Calculated properties

Task: estimate the r²SCAN result for Ba6IrPt2 (R-3).
Answer: shortest Ba–Ir bond length 3.07 angstrom and shortest Ba–Pt bond length 3.14 angstrom

Q: What does r²SCAN give for YScAg4 (C2/m)?
A: The shortest Ag–Ag distance is 2.87 angstrom, the shortest Sc–Ag bond length is 2.92 angstrom and the shortest Y–Ag bond length is 3.01 angstrom.

Task: estimate the r²SCAN+U result for SrCr(PO4)2 (P-1).
Answer: shortest P–O bond length 1.50 angstrom, shortest Cr–O bond length 1.81 angstrom and shortest Sr–O bond length 2.39 angstrom

Q: What does r²SCAN+rVV10 give for tetragonal Cu2Bi2CaO4Se2 (I4/mmm)?
A: The shortest Bi–O bond length is 2.17 angstrom, the shortest Ca–O bond length is 2.42 angstrom and the shortest Cu–Se bond length is 2.43 angstrom.

Q: What does r²SCAN give for orthorhombic InPt3Sb2 (Cmcm)?
A: The shortest Pt–Sb bond length is 2.73 angstrom and the shortest Pt–In bond length is 2.79 angstrom.

Q: What does r²SCAN give for monoclinic MgCaF4 (C2/c)?
A: The shortest Mg–F bond length is 1.93 angstrom and the shortest Ca–F bond length is 2.27 angstrom.

Q: What does r²SCAN+rVV10 give for C7H7N3O2S (P-1)?
A: The shortest H–N bond length is 1.02 angstrom, the shortest C–H bond length is 1.08 angstrom, the shortest O–N bond length is 1.23 angstrom, the shortest C–N bond length is 1.33 angstrom and the shortest C–S bond length is 1.69 angstrom.

Task: estimate the r²SCAN result for Tl6TeO12 (R-3).
Answer: shortest Te–O bond length 1.94 angstrom and shortest Tl–O bond length 2.13 angstrom